Formula & Space group & System & Method & Remark & Result \\
\hline
NpCm$_{2}$N$_{4}$ & Pbam & - & r2SCAN shifted to the HSE06 gap & - & computed onset above band gap 1.25 eV; onset of direct absorption at 10 per μm 2.47 eV; direct absorption at 589 nm 1.4 per μm; efficiency of an ideal solar cell 0.5 μm thick by direct absorption 7.0 % \\
KFePdO4 & P2/m & - & r2SCAN+U & - & elastic constant (C11) 200 GPa; elastic constant (C12) 55.8 GPa; elastic constant (C13) 37.6 GPa; elastic constant (C22) 237 GPa; elastic constant (C23) 26.7 GPa; elastic constant (C33) 103 GPa \\
KVCl$_{6}$(110) surface & C2/c & - & r2SCAN+rVV10 & may be polar & surface energy 0.21 J/m² \\
B-V$_{2}$O$_{5}$(100) surface & C2/c & top layer O, then V & r²SCAN & - & tensile surface stress averaged over directions -3.0 N/m \\
KCaCuH$_{4}$ & P2$_{1}$/m & - & r²SCAN & - & electrons per atom (filled shells, K 3p) 6.0; band centre from the valence band top (filled shells, K 3p) -13.73 eV; electrons per atom (filled shells, Cu 3d) 9.8; band centre from the valence band top (filled shells, Cu 3d) -1.73 eV; electrons per atom (filled shells, H 1s) 1.5; band centre from the valence band top (filled shells, H 1s) -2.79 eV \\
LaCo$_{2}$Ge$_{2}$ & I4/mmm & - & GGA-PBEsol & - & volume 16.5 Å³ per atom \\
AgIn$_{5}$Se$_{4}$S$_{4}$ & P$\bar{4}$2m & - & r2SCAN + spin-orbit coupling & The undoped crystal's own electrons and holes change the coefficient by 10 μV/K or more up to 10¹⁸ per cm³ at 600 K and up to 10¹⁹ at 900 K, and the second set's often at heavier doping and lower temperature too. Those values, of which some even have their sign reversed, hang on the gap, and on giving electrons and holes the same relaxation time. r2SCAN usually makes a gap too narrow. HSE06 gives these bands a gap of 1.21 eV & undoped Seebeck coefficient (600 K) -369 μV/K; undoped Seebeck coefficient (900 K) -239 μV/K \\
Fe$_{2}$Ir & Cmcm & - & r²SCAN & - & density 12.90 g/cm³; energy above competing phases 20 meV/atom; cohesive energy 5.64 eV/atom; states at Fermi level 0.41 per eV per atom \\
Tl$_{2}$PbHgCl$_{6}$ & R3 & - & r2SCAN+rVV10 & - & formation energy -1.14 eV per atom \\
KGdPdO$_{3}$(001) surface & C2/m & top layer K, then O & r²SCAN & - & computed gap at face 0.99 eV \\
GaAl2N3 & Cm & holes & HSE06 + spin-orbit coupling & - & Seebeck coefficient at 300 K (doping 1e+18 per cm³) 642 μV/K; Seebeck coefficient at 300 K (doping 1e+19 per cm³) 445 μV/K; Seebeck coefficient at 300 K (doping 1e+20 per cm³) 256 μV/K; Seebeck coefficient at 300 K (doping 1e+21 per cm³) 106 μV/K \\
Ti$_{2}$MnFe & P4/mmm & - & r²SCAN & - & computed band gap 0.00 eV \\
ZnV$_{2}$O$_{2}$F$_{8}$ & P$\bar{1}$ & - & r2SCAN+rVV10 & - & elastic constant (C24) -2.7 GPa; elastic constant (C25) 2.6 GPa; elastic constant (C26) -10.9 GPa; elastic constant (C34) -1.7 GPa; elastic constant (C35) -1.5 GPa; elastic constant (C36) -1.5 GPa \\
K$_{2}$LaBiTe$_{4}$ & P2/m & - & r2SCAN shifted to the HSE06 gap + spin-orbit coupling & - & refractive index at long wavelengths 2.93; electronic permittivity 8.56; refractive index at 589 nm 3.96; birefringence at long wavelengths 0.379; birefringence at 589 nm 1.231; onset of direct absorption at 1 per μm 1.68 eV \\
FeGe$_{3}$ & P$\bar{1}$ & - & r²SCAN & - & density 7.17 g/cm³ \\
Ru$_{5}$Al$_{4}$Si & P4/mmm & - & r²SCAN & - & wavelength (dip in reflectance) 580 nm; reflectance (dip in reflectance) 23 % \\
Co3Ir7 & C2/m & - & r²SCAN & - & bulk modulus 304 GPa \\
Rb$_{2}$LiMnBr$_{5}$ & Cmc2$_{1}$ & - & r2SCAN+U+rVV10 & - & mean Bader basin volume (Rb) 27.8 Å³; mean Bader basin volume (Li) 3.8 Å³; mean Bader basin volume (Mn) 12.9 Å³; mean Bader basin volume (Br) 40.6 Å³ \\
ZrTi$_{5}$N$_{4}$ & C2/m & - & r²SCAN & - & mean Bader basin volume (Zr) 10.7 Å³; mean Bader basin volume (Ti) 12.2 Å³; mean Bader basin volume (N) 11.8 Å³ \\
Fr$_{2}$KAl$_{3}$F$_{12}$ & R$\bar{3}$m & - & r²SCAN & - & electron mass (in the ab plane) 0.44 m_e; electron mass (along c) 0.50 m_e \\
CeCoSi & P4/nmm & - & r²SCAN & - & unscreened plasma energy of free electrons 2.96 eV; least unscreened plasma energy over polarisations 2.26 eV; lowest plasmon 15.13 eV; plasmonic quality −ε1/ε2 at 633 nm 0.04; sunlight absorbed by an opaque piece 47 %; daylight through a 10 nm film 28 % \\
Sc2Ga5Al & Pbam & - & r²SCAN & - & unscreened plasma energy of free electrons 6.04 eV; least unscreened plasma energy over polarisations 5.93 eV; lowest plasmon 14.77 eV; plasmonic quality −ε1/ε2 at 633 nm 0.03; sunlight absorbed by an opaque piece 33 %; daylight through a 10 nm film 9 % \\
Zn$_{2}$CoTeO$_{6}$ & C2/c & at 300 K & r2SCAN+U & - & lattice thermal conductivity within one 100 nm grain (a) 3.5 W/(m K); lattice thermal conductivity within one 100 nm grain (b) 5.5 W/(m K); lattice thermal conductivity within one 100 nm grain (c) 6.9 W/(m K) \\
MgCu$_{5}$S$_{3}$Te$_{3}$ & P3m1 & - & MACE-MPA-0 (machine-learned potential) & - & elastic constant C44 8.19 GPa; Poisson's ratio (Hill average) 0.414; longitudinal speed of sound in a polycrystal 3.577 km/s; transverse speed of sound in a polycrystal 1.372 km/s; elastic Debye temperature 164.6 K \\